With r²SCAN+rVV10, we obtain for monoclinic CsGaH (C2/m) a formation energy of -0.25 eV per atom. With PBEsol+DMFT at 600 K with a fixed double counting, we obtain for orthorhombic Fe3NS2 (Cmc2_1) (double counting: fixed, bands: pbesol, kelvin: 600) a magnetic-ion character at the poorer band edge in DMFT, set to 0 if gapless or if a wide band determines the gap of 0.00 % and an average long-lived magnetic moment of the Fe atoms from DMFT of 2.77 μB. With AM05, we obtain for CaZn4Al2 (I4/mmm) a density of electronic states g(E) within roughly 0.4 eV on either side of the Fermi level of 0.393 states/eV per atom. Calculations on AgZnScF6 (P-31c) with r²SCAN yield a valence-band hole effective mass within the ab plane of 13 m0 and a hole effective mass along [001] of 8.2 m0. With r²SCAN+U, we obtain for triclinic CaLa2CoO6 (P-1) an electron mass 19° off the a-axis of 12 m0 and a conduction-band effective mass 20° off the ac-plane normal of 20 m0. With r²SCAN, we obtain for tetragonal Ba4Sc3O10 (I4/mmm) a 5p orbital population per Ba atom (occupied states) of 5.9, an occupied Ba 5p band center relative to the Fermi level of -10.45 eV, a 3d orbital population per Sc atom (occupied states) of 1.3, an occupied Sc 3d band center relative to the Fermi level of -2.08 eV, a 2p orbital population per O atom (occupied states) of 5.1 and an occupied O 2p band center relative to the Fermi level of -1.47 eV. Calculations on the Se self-interstitial (Se_i) in tetragonal Be4Te3Se (P-4m2) (growth conditions giving the lowest defect formation energy) with r²SCAN with HSE06 band edges (remark: further charges may be stable) yield an E_form (E_F at midgap) of 2.95 eV. Calculations on monoclinic BaAg2TiF8 (P2/m) with r²SCAN+rVV10 yield a volume per atom of 15.2 A^3/atom. Calculations on rhombohedral ScMgAu4Al2 (R-3m) with r²SCAN yield a 3d orbital population per Sc atom (occupied states) of 2.0, an occupied Sc 3d band center relative to the Fermi level of -2.66 eV, a 5d orbital population per Au atom (occupied states) of 9.7, an occupied Au 5d band center relative to the Fermi level of -5.41 eV, a 3p orbital population per Al atom (occupied states) of 2.8 and an occupied Al 3p band center relative to the Fermi level of -3.85 eV. Calculations on monoclinic V2O5 (divanadium pentoxide) (P2_1/c) with r²SCAN+rVV10 yield an exfoliation energy of 22.9 meV/Å², an exfoliation energy per atom of 87 meV per atom, an ionization potential of the 2D sheet of 9.17 eV, an electron affinity of an isolated layer of 6.38 eV and a monolayer thickness excluding van der Waals radii of 3.81 Å. Calculations on amorphous Ge22Sb22Se34Te22 with r²SCAN+rVV10 (remark: a learned potential made the glass; this method failed its lab check; its conductivities tend to be low) yield an AF thermal conductivity at 600 K of 0.157 W/(m·K). Calculations on glassy silicon strontium oxynitride (Si0.93Sr0.07O0.477N0.969) with r²SCAN+rVV10 (remark: a learned potential made the glass; this method failed its lab check; its conductivities tend to be low) yield a k_AF (T = 300 K) of 1.14 W/(m·K) and a D_th at room temperature of 0.566 mm²/s. With r²SCAN+rVV10, we obtain for amorphous Si67Al21Ge12 oxide (remark: a learned potential made the glass) a density (d) of 2.557 g cm⁻³, an elastic modulus of 71.372 GPa, a mean cation coordination number of 4.017, an average bond length of 1.665 Å and an E_form of -2.836 eV per atom. Calculations on orthorhombic HfTi2O(100) (Cmmm) (6.9 Å slab) with HSEsol+SOC yield a density of electronic states g(E) within roughly 0.2 eV on either side of the Fermi level of 0.499 states/eV per atom. Calculations on orthorhombic CsNa2P (Pmmn) with PBEsol+D3(BJ) yield a harmonic average of the effective mass of holes over crystal directions of 1.221 m0, a Hill shear modulus of 10.02 GPa, a VRH-averaged elastic modulus E of 25.69 GPa, a polycrystalline Poisson's ratio ν (Hill average) of 0.282 and a longitudinal sound speed in the polycrystalline material of 3.308 km/s. Calculations on orthorhombic Ag2S (disilver sulfide) (P2_12_12_1) (wavelength: 633, thickness: 10) with r²SCAN yield a solar absorption efficiency of a flat surface of 67 %, a visible light transmittance of a film 10 nm thick of 44 %, a hyperbolic bandwidth of 0.00 eV and a reflectance difference between polarizations at 633 nm of 3 points. With r²SCAN+U, we obtain for monoclinic CrSb(PO4)2 (P2_1/m) a m_h* (∥ b) of 2.2 m0, an effective hole mass along a direction tilted 15° from the c axis of 5.1 m0 and a hole eff. mass (15° from bc-plane normal) of 30 m0. Calculations on hexagonal Sr3InN3 (P6_3/m) with r²SCAN yield an incompressibility of 68 GPa. Calculations on SrZnAsO (P-3m1) with r²SCAN yield a dimensionless Fröhlich coupling strength for electrons of 0.535, a polaron binding energy for electrons of 25 meV, a polaronic electron mass of 0.18 m0, a Fröhlich polaron coupling constant for holes of 0.941, a polaron binding energy for holes of 44 meV and an effective mass of the hole polaron of 0.74 m0. With HSE, we obtain for an As–Ga defect pair (AsTe–GaCd) in CdTe (cadmium(II) telluride) (remark: the host may rearrange around As_Te(+1)) an association energy for Fermi energy at the valence band edge (positive means attraction) of 0.26 eV. Calculations on orthorhombic TiTa2Nb2B6 (Cmmm) with r²SCAN yield an elastic tensor component C11 of 595 GPa, an elastic tensor component C12 of 116 GPa, an elastic tensor component C13 of 157 GPa, an elastic tensor component C22 of 582 GPa, an elastic tensor component C23 of 152 GPa and an elastic tensor component C33 of 503 GPa. With r²SCAN, we obtain for orthorhombic Sc2Pt (Pnma) a nearest-neighbour Sc–Pt distance of 2.68 Å. Calculations on tetragonal Cs2RhF4Cl2(100) (I4/mmm) (6.9 Å slab) with HSE03 yield an E_vac − E_VBM of 7.42 eV. With r²SCAN with HSE06 band edges, we obtain for a K-site vacancy (VK) in tetragonal KBi4F13 (I-4) (remark: further charges may be stable) a no. of unpaired electrons for defect charge 0 of 1 and a no. of unpaired electrons for defect charge -1 of 0.00.